Calculated properties

## Pt₂InAl₂ [P6₃/mmc]
r²SCAN results
unit cell volume: 184.3 Å³
number of formula units Z: 2

## ScBiAl₂O₆ [R3]
MACE-MPA-0 (machine-learned potential) results
cell volume V (hexagonal axes, 30 atoms): 324.1 Å³

## BeCu₂Br₃Cl [Cm]
BEEF-vdW results
conventional cell volume (Z = 2): 343.8 Å³

## LaIrGa₂ [Cmcm]
BEEF-vdW results
unit-cell volume (Z = 4): 343.2 Å³
volume per atom: 21.45 Å³

## Cd₅OTe₄ [I4̄m2]
r²SCAN results
unit cell volume: 603.2 Å³
number of atoms in the cell: 20

## LaIn₂ [Imma]
r²SCAN results
unit cell volume (Z = 4): 341.4 Å³

## HfZrO₄ [P2₁/m]
GGA-PBE results
unit cell volume (12 atoms): 136.6 Å³
volume per atom: 11.39 Å³

## LiBaBi [Pnma]
r2SCAN+rVV10 results
volume of the unit cell (Z = 4): 383.5 Å³